Simulation summary

TM predicts that tetragonal PdSi2 [#140] has a unit cell volume (12 atoms) of 174.7 Å³ and a volume per atom of 14.56 Å³.

r²SCAN gives monoclinic Nb36O96PdSr5 [#6] a unit cell volume of 1800 Å³ and a number of formula units Z of 1.

PBEsol gives orthorhombic Ga3MgZn2 [#65] a unit cell volume (Z = 2) of 198.3 Å³.

r²SCAN gives CoZn [P4/mmm] a unit cell volume (2 atoms) of 24.10 Å³.